NiCl2·4H2O (No. 14)
functional: r2SCAN+U+rVV10 shifted to the HSE06 gap
n(589 nm) at 17° from the a axis: 1.63
refractive index at 589 nm for light polarized along b: 1.65
n(589 nm) at 37° from c: 1.69

lanthanum molybdenum oxide La2MoO6 (No. 121), n-type conduction
functional: HSE06 with spin–orbit coupling
thermoelectric power at 600 K and a carrier density of 1e+18 cm⁻³: -818 μV K⁻¹
thermoelectric power at 600 K and a carrier density of 1e+19 cm⁻³: -620 μV K⁻¹
thermoelectric power at 600 K and a carrier density of 1e+20 cm⁻³: -421 μV K⁻¹
thermoelectric power at 600 K and a carrier density of 1e+21 cm⁻³: -222 μV K⁻¹

intermetallic Rh5PdAl6 (No. 71)
functional: r2SCAN meta-GGA
remark: elastically unstable
stiffness coefficient c11: 337 GPa
stiffness coefficient c12: 168 GPa
stiffness coefficient c13: 102 GPa
stiffness coefficient c22: 295 GPa
stiffness coefficient c23: 170 GPa
stiffness coefficient c33: 331 GPa

lithium calcium antimonide LiCaSb (No. 129)
functional: PET-MAD-S 1.6 (machine-learned potential)
lowest q = 0 optical phonon frequency ν_opt (minus sign if imaginary): 82.26 cm^-1

sodium molybdenum sulfide Na2MoS4 (No. 11)
functional: r2SCAN+rVV10
energy above the convex hull: 61 meV/atom
E_coh per atom: 3.88 eV per atom
calculated density: 2.70 g/cc

Ca2ZnPN (No. 11), hole-type charge carriers
functional: r2SCAN with spin–orbit coupling
thermoelectric power at 900 K and a carrier density of 1e+18 cm⁻³: 589 μV K⁻¹
thermoelectric power at 900 K and a carrier density of 1e+19 cm⁻³: 401 μV K⁻¹
thermoelectric power at 900 K and a carrier density of 1e+20 cm⁻³: 213 μV K⁻¹
thermoelectric power at 900 K and a carrier density of 1e+21 cm⁻³: 62 μV K⁻¹

ordered RuSb1.5As0.5 (No. 6)
functional: r2SCAN meta-GGA
shear elastic modulus: 92.0 GPa
Young's modulus E: 224 GPa
Poisson ratio: 0.22
calculated density: 8.73 g/cc
modulus of hydrostatic compression: 130 GPa
A_U: 0.51

In4Sn3PbTe4 (Pm)
functional: HISS
theoretical direct gap E_g,dir: 0.322 eV

W(PO4)F (C2/c), (110) surface, ending in half a plane of W over F, from the bulk band edges
functional: HSE06 hybrid DFT
E_vac − E_VBM: 6.59 eV

La(CN2)Br (No. 11)
functional: perturbation theory (r2SCAN)
ε_inf specified in the AMSET settings: 4.7

HfMoAl6 (P4/mmm)
functional: r2SCAN meta-GGA
bare Drude plasma energy: 2.62 eV
unscreened plasma energy (minimum over polarisation directions): 2.42 eV
energy of the lowest-lying plasmon: 17.57 eV
α_s (opaque sample): 47 %
luminous transmittance T_lum for a 10 nm thin film: 20 %
hyperbolic bandwidth: 0.00 eV

P-31m Ta2N(10-10) on C2/c LuNbO4(010)
functional: r2SCAN+rVV10
shortest distance across the interface: 1.98 Å
dipole potential step across the interface: 0.14 eV

Sc4SbN3 (P63/mmc), at 600 K
functional: r2SCAN meta-GGA
median group speed of heat-carrying modes in the direction of poorest heat conduction: 4.2 km/s
median lifetime of the phonons responsible for heat conduction along the hardest heat-flow direction: 18 ps

intermetallic Sc6CoAl2 (No. 189)
functional: r2SCAN meta-GGA
colour parameter L*: 74
a* coordinate in CIELAB color space: 3
yellowness (b*): 1
CIELAB chroma C*: 3

intermetallic Sc5MgBi3 (No. 193)
functional: r2SCAN meta-GGA
magnetic polarization J: 0.23 T
spin polarization P at the Fermi energy: -13 %

barium lanthanum manganese selenide Ba2LaMnSe5 (No. 36)
functional: r2SCAN+rVV10
average phonon frequency of the Ba atoms: 84 cm^-1
average phonon frequency of the La atoms: 105 cm^-1
average phonon frequency of the Mn atoms: 174 cm^-1
average phonon frequency of the Se atoms: 116 cm^-1

cubic Mg3NF3(100) covered by trigonal Ag2BaS2(10-11)
functional: r2SCAN+rVV10
interfacial work of separation: 0.906 J/m2
shortest distance across the interface: 2.55 Å
dipole potential step across the interface: 0.813 eV

scandium hafnium titanium nitride Sc3HfTi2N6 (No. 12)
functional: r2SCAN meta-GGA
shear elastic modulus: 187 GPa
Young's modulus E: 448 GPa
Poisson ratio: 0.20
calculated density: 6.36 g/cc
modulus of hydrostatic compression: 248 GPa
A_U: 0.00

barium copper chromium arsenide BaCuCrAs2 (No. 119)
functional: PBEsol+DMFT
highest long-lived on-site d-electron moment in the paramagnetic (PM) phase: 3.170 Bohr magnetons
highest instantaneous on-site magnetic moment of the d electrons: 3.522 Bohr magnetons

a-La–Hf–O (18.2 at.% La, 18.2 at.% Hf and 63.6 at.% O), electrons trapped by the film itself, site average
functional: r2SCAN meta-GGA
remark: the same calculation in HSE06 failed its lab check; a learned potential made the glass
acceptor ionization energy (0/−1): 3.78 eV
trap level E_t − E_v (−1/−2): 4.03 eV
trap level E_t − E_v (0/−2): 3.91 eV

intermetallic Sc3Zn3Ga (No. 44)
functional: r2SCAN meta-GGA
formation energy from the elements: -0.44 eV per atom

Mg2Zn2S3Te (P3m1)
functional: DFT (PBEsol)
remark: without LO-TO splitting
highest optical phonon frequency at Γ: 387 cm^-1

lanthanum silver tin sulfide La3AgSnS7 (No. 173), hole-type charge carriers
functional: HSE06 with spin–orbit coupling
maximum PF/τ at 300 K: 7.5 ×10¹⁰ W/(m K² s)
maximum PF/τ at 600 K: 15 ×10¹⁰ W/(m K² s)
maximum PF/τ at 900 K: 18 ×10¹⁰ W/(m K² s)

radium tungsten oxide RaWO4 (No. 88)
functional: r2SCAN meta-GGA
shortest W–O distance: 1.78 Å
shortest Ra–O distance: 2.83 Å

NiAs-type TiS, [1-100] axis strained by -3.6%, remaining dimensions unchanged
functional: DFT (PBEsol)
remark: without LO-TO splitting
highest optical phonon frequency at Γ: 380 cm^-1

β-(Al0.125Ga0.875)2O3/β-Al0.5In0.25Ga1.25O3 heterostructure (substrate: β-Ga2O3(001))
functional: a dielectric-dependent hybrid with spin–orbit coupling
E_c(β-Al0.5In0.25Ga1.25O3) - E_c(β-(Al0.125Ga0.875)2O3): 0.00322 eV
theoretical energy gap of β-(Al0.125Ga0.875)2O3: 5.23 eV
theoretical energy gap of β-Al0.5In0.25Ga1.25O3: 5.16 eV

ruthenium boride Ru7B3 (No. 186), at 600 kelvin
functional: r2SCAN meta-GGA
remark: metallic, and in good metals electrons carry most of the heat; by r2SCAN, their part is 5.3 W/(m K) at 300 K; the lattice part leaves out scattering by electrons, so may be too high
a-axis phonon thermal conductivity κ_ph: 2.0 W m⁻¹ K⁻¹
LTC along the b-axis: 2.0 W m⁻¹ K⁻¹
phonon thermal conductivity parallel to c: 2.4 W m⁻¹ K⁻¹

intermetallic La8AgAl2 (No. 71)
functional: r2SCAN meta-GGA
real part of the dielectric function at 633 nm: -12
imaginary part of the relative permittivity at 633 nm: 24

intermetallic ThFe4Al8 (No. 139)
functional: r2SCAN meta-GGA
average volume per atom: 15.0 Å3/atom

InGeSe (R-3m)
functional: r2SCAN+rVV10
compression modulus: 35 GPa

titanium carbide Ti8C5 (No. 166), (0001) face, terminated by a half-occupied layer of C over 4 Ti
functional: r2SCAN meta-GGA
average surface stress (f_xx + f_yy)/2 (positive in tension): 0.3 N/m

cubic CaF2(111) covered by tetragonal Mo2N(101)
functional: r2SCAN+rVV10
shortest distance across the interface: 2.17 Å
dipole potential step across the interface: 1.31 eV